First-principles data

Sr₃Ca₃Ga₄ (Amm2, No. 38) by DFT-r2SCAN -> bulk modulus 30 GPa